Simulation summary

HSE06+SOC gives Ag2MgGeTe4 (space group I-42m) a thermopower S (undoped, T = 300 K) of -572 uV/K, a thermopower S (undoped, T = 600 K) of -238 uV/K and a thermopower S (undoped, T = 900 K) of -100 uV/K.
r2SCAN+SOC gives Ag5PTe2S4 (space group Amm2) (remark: The undoped crystal's own electrons and holes change the coefficient by 10 μV/K or more up to 10²⁰ per cm³ at 300 K, up to 10²¹ at 600 K and up to 10²¹ at 900 K, and the second set's often at heavier doping and lower temperature too. Those values, of which some even have their sign reversed, hang on the overlap, and on giving electrons and holes the same relaxation time. r2SCAN can close a real gap. HSE06 gives these bands a gap of 0.16 eV) a thermopower S (undoped, a direction, 300 K) of 157 uV/K, a thermopower S (undoped, a direction, 600 K) of 262 uV/K, a thermopower S (undoped, a direction, 900 K) of 275 uV/K, an intrinsic S_bb(300 K) of -28 uV/K, an intrinsic S_bb(600 K) of -17 uV/K and an intrinsic S_bb(900 K) of -8 uV/K.
r2SCAN+SOC predicts that BaPd2S4 (barium palladium sulfide) (space group P21/m) (remark: The undoped crystal's own electrons and holes change the coefficient by 10 μV/K or more up to 10¹⁸ per cm³ at 900 K, and the second set's often at heavier doping and lower temperature too. Those values hang on the gap, and on giving electrons and holes the same relaxation time. r2SCAN usually makes a gap too narrow. HSE06 gives these bands a gap of 1.78 eV) has an undoped Seebeck coefficient along the best-conducting direction at 600 K of -520 uV/K, an undoped Seebeck coefficient along the best-conducting direction at 900 K of -395 uV/K, an undoped Seebeck coefficient along the second-best conducting direction at 600 K of -362 uV/K, an undoped Seebeck coefficient along the second-best conducting direction at 900 K of -312 uV/K, a thermopower S at 600 K (undoped, direction of third-highest electrical conductivity) of -216 uV/K and a thermopower S at 900 K (undoped, direction of third-highest electrical conductivity) of -151 uV/K.
r2SCAN+SOC gives Sr2ZnP2 (strontium zinc phosphide) (space group Cmc21) a thermopower S (undoped, T = 600 K) of -226 uV/K and a thermopower S (undoped, T = 900 K) of -196 uV/K.
r2SCAN+SOC predicts that Ag2AsPSe4 (space group P1) has an undoped Seebeck coefficient along the best-conducting direction at 900 K of -124 uV/K, an undoped Seebeck coefficient along the second-best conducting direction at 900 K of -376 uV/K and a thermopower S at 900 K (undoped, direction of third-highest electrical conductivity) of -137 uV/K.
r2SCAN+SOC predicts that CaPd2F6 (space group C2/c) (remark: The undoped crystal's own electrons and holes change the coefficient by 10 μV/K or more up to 10¹⁹ per cm³ at 900 K, and the second set's often at heavier doping and lower temperature too. Those values hang on the gap, and on giving electrons and holes the same relaxation time. r2SCAN usually makes a gap too narrow. HSE06 gives these bands a gap of 2.71 eV) has an undoped Seebeck coefficient along the best-conducting direction at 600 K of -289 uV/K, an undoped Seebeck coefficient along the best-conducting direction at 900 K of -216 uV/K, an undoped Seebeck coefficient along the second-best conducting direction at 600 K of 799 uV/K, an undoped Seebeck coefficient along the second-best conducting direction at 900 K of 568 uV/K, a thermopower S at 600 K (undoped, direction of third-highest electrical conductivity) of -916 uV/K and a thermopower S at 900 K (undoped, direction of third-highest electrical conductivity) of -635 uV/K.
HSE06+SOC predicts that Ba2Ca2BiSbO (space group I4mm) has a thermopower S (undoped, a direction, 300 K) of 14 uV/K, a thermopower S (undoped, a direction, 600 K) of 9 uV/K, a thermopower S (undoped, a direction, 900 K) of 3 uV/K, an intrinsic Seebeck coefficient along the c axis at 300 K of -506 uV/K, an intrinsic Seebeck coefficient along the c axis at 600 K of -389 uV/K and an intrinsic Seebeck coefficient along the c axis at 900 K of -301 uV/K.
HSE06+SOC gives Ag2TeSe2S (space group Cc) a thermopower S (undoped, T = 900 K) of 12 uV/K.
r2SCAN+SOC predicts that BaTaSe3 (barium tantalum selenide) (space group P63/mmc) (remark: The undoped crystal's own electrons and holes change the coefficient by 10 μV/K or more up to 10²¹ per cm³ at 300 K, up to 10²¹ at 600 K and up to 10²¹ at 900 K, and the second set's often at heavier doping and lower temperature too. Those values, of which some even have their sign reversed, hang on the overlap, and on giving electrons and holes the same relaxation time. r2SCAN can close a real gap) has a thermopower S (undoped, a direction, 300 K) of -27 uV/K, a thermopower S (undoped, a direction, 600 K) of -50 uV/K, a thermopower S (undoped, a direction, 900 K) of -67 uV/K, an intrinsic Seebeck coefficient along the c axis at 300 K of 15 uV/K, an intrinsic Seebeck coefficient along the c axis at 600 K of 28 uV/K and an intrinsic Seebeck coefficient along the c axis at 900 K of 33 uV/K.
r2SCAN+SOC predicts that In2TeSe (space group P-6m2) (remark: The undoped crystal's own electrons and holes change the coefficient by 10 μV/K or more up to 10¹⁸ per cm³ at 600 K and up to 10¹⁹ at 900 K, and the second set's often at heavier doping and lower temperature too. Those values, of which some even have their sign reversed, hang on the gap, and on giving electrons and holes the same relaxation time. r2SCAN usually makes a gap too narrow. HSE06 gives these bands a gap of 0.59 eV) has a thermopower S (undoped, a direction, 300 K) of -497 uV/K, a thermopower S (undoped, a direction, 600 K) of -276 uV/K and a thermopower S (undoped, a direction, 900 K) of -200 uV/K.
r2SCAN+SOC predicts that Pt4SeS3 (space group P-4m2) (remark: The undoped crystal's own electrons and holes change the coefficient by 10 μV/K or more up to 10¹⁸ per cm³ at 600 K and up to 10¹⁹ at 900 K, and the second set's often at heavier doping and lower temperature too. Those values hang on the gap, and on giving electrons and holes the same relaxation time. r2SCAN usually makes a gap too narrow. HSE06 gives these bands a gap of 1.44 eV) has a thermopower S (undoped, a direction, 300 K) of 410 uV/K, a thermopower S (undoped, a direction, 600 K) of 158 uV/K, a thermopower S (undoped, a direction, 900 K) of 79 uV/K, an intrinsic Seebeck coefficient along the c axis at 300 K of -792 uV/K, an intrinsic Seebeck coefficient along the c axis at 600 K of -314 uV/K and an intrinsic Seebeck coefficient along the c axis at 900 K of -206 uV/K.
r2SCAN+SOC gives Hg2Cd2ZnSe5 (mercury cadmium zinc selenide) (space group I-4m2) (remark: The undoped crystal's own electrons and holes change the coefficient by 10 μV/K or more up to 10¹⁹ per cm³ at 600 K and up to 10²⁰ at 900 K, and the second set's often at heavier doping and lower temperature too. Those values, of which some even have their sign reversed, hang on the gap, and on giving electrons and holes the same relaxation time. r2SCAN usually makes a gap too narrow. HSE06 gives these bands a gap of 0.68 eV) a thermopower S (undoped, a direction, 300 K) of -339 uV/K, a thermopower S (undoped, a direction, 600 K) of -172 uV/K, a thermopower S (undoped, a direction, 900 K) of -120 uV/K, an intrinsic Seebeck coefficient along the c axis at 300 K of -382 uV/K, an intrinsic Seebeck coefficient along the c axis at 600 K of -225 uV/K and an intrinsic Seebeck coefficient along the c axis at 900 K of -182 uV/K.
r2SCAN+SOC gives defect chalcopyrite ZnAl2Te4 a thermopower S (undoped, T = 900 K) of -321 uV/K.
r2SCAN+SOC gives KHgAs (potassium mercury arsenide) (space group P63/mmc) (remark: The undoped crystal's own electrons and holes change the coefficient by 10 μV/K or more up to 10²⁰ per cm³ at 300 K, up to 10²⁰ at 600 K and up to 10²⁰ at 900 K, and the second set's often at heavier doping and lower temperature too. Those values, of which some even have their sign reversed, hang on the gap, and on giving electrons and holes the same relaxation time. r2SCAN usually makes a gap too narrow) a thermopower S (undoped, T = 300 K) of -76 uV/K, a thermopower S (undoped, T = 600 K) of -79 uV/K and a thermopower S (undoped, T = 900 K) of -75 uV/K.
HSE06+SOC gives BeCdGe2P4 (space group I-4) a thermopower S (undoped, T = 900 K) of -47 uV/K.
r2SCAN+SOC predicts that Ba3Sr2CaTe6 (barium strontium calcium telluride) (space group C2/m) has a thermopower S (undoped, T = 900 K) of -301 uV/K.
HSE06+SOC predicts that ThReB4 (thorium rhenium boride) (space group Cmmm) has a thermopower S (undoped, T = 300 K) of -4 uV/K, a thermopower S (undoped, T = 600 K) of -8 uV/K and a thermopower S (undoped, T = 900 K) of -11 uV/K.
HSE06+SOC gives Ge3AsP2 (space group C2/m) an undoped Seebeck coefficient along the best-conducting direction at 600 K of 568 uV/K, an undoped Seebeck coefficient along the second-best conducting direction at 600 K of -326 uV/K, an undoped Seebeck coefficient along the second-best conducting direction at 900 K of -248 uV/K, a thermopower S at 600 K (undoped, direction of third-highest electrical conductivity) of -940 uV/K and a thermopower S at 900 K (undoped, direction of third-highest electrical conductivity) of -742 uV/K.
r2SCAN+SOC gives PbSn3Te4 (lead tin telluride) (space group Cmmm) (remark: The undoped crystal's own electrons and holes change the coefficient by 10 μV/K or more up to 10¹⁸ per cm³ at 300 K, up to 10¹⁹ at 600 K and up to 10²⁰ at 900 K, and the second set's often at heavier doping and lower temperature too. Those values hang on the gap, and on giving electrons and holes the same relaxation time. r2SCAN usually makes a gap too narrow. HSE06 gives these bands a gap of 0.05 eV) a thermopower S (undoped, T = 300 K) of 34 uV/K, a thermopower S (undoped, T = 600 K) of 50 uV/K and a thermopower S (undoped, T = 900 K) of 68 uV/K.
r2SCAN+SOC predicts that the Na-Au-Bi compound Na2AuBi (space group Cmcm) (remark: The undoped crystal's own electrons and holes change the coefficient by 10 μV/K or more up to 10¹⁸ per cm³ at 300 K, up to 10¹⁹ at 600 K and up to 10²⁰ at 900 K, and the second set's often at heavier doping and lower temperature too. Those values hang on the gap, and on giving electrons and holes the same relaxation time. r2SCAN usually makes a gap too narrow. HSE06 gives these bands a gap of 0.39 eV) has an intrinsic Seebeck coefficient along the c axis at 300 K of 153 uV/K, an intrinsic Seebeck coefficient along the c axis at 600 K of 65 uV/K and an intrinsic Seebeck coefficient along the c axis at 900 K of 18 uV/K.
r2SCAN+SOC gives IrAsS (space group Pca21) a thermopower S (undoped, T = 900 K) of -291 uV/K.
r2SCAN+SOC gives Cu3AsO4 (space group I-42m) (remark: The undoped crystal's own electrons and holes change the coefficient by 10 μV/K or more up to 10²¹ per cm³ at 300 K, up to 10²¹ at 600 K and up to 10²¹ at 900 K, and the second set's often at heavier doping and lower temperature too. Those values, of which some even have their sign reversed, hang on the overlap, and on giving electrons and holes the same relaxation time. r2SCAN can close a real gap. HSE06 gives these bands a gap of 0.39 eV) a thermopower S (undoped, T = 300 K) of -17 uV/K, a thermopower S (undoped, T = 600 K) of -49 uV/K and a thermopower S (undoped, T = 900 K) of -66 uV/K.
r2SCAN+SOC gives Ga2SbP (space group P-4m2) (remark: The undoped crystal's own electrons and holes change the coefficient by 10 μV/K or more up to 10¹⁸ per cm³ at 600 K and up to 10¹⁹ at 900 K, and the second set's often at heavier doping and lower temperature too. Those values, of which some even have their sign reversed, hang on the gap, and on giving electrons and holes the same relaxation time. r2SCAN usually makes a gap too narrow. HSE06 gives these bands a gap of 0.68 eV) a thermopower S (undoped, a direction, 300 K) of -164 uV/K, a thermopower S (undoped, a direction, 600 K) of -131 uV/K, a thermopower S (undoped, a direction, 900 K) of -102 uV/K, an intrinsic Seebeck coefficient along the c axis at 300 K of -410 uV/K, an intrinsic Seebeck coefficient along the c axis at 600 K of -199 uV/K and an intrinsic Seebeck coefficient along the c axis at 900 K of -118 uV/K.
HSE06+SOC predicts that SrCaMgAs2 (space group Cmc21) has a thermopower S (undoped, T = 900 K) of -248 uV/K.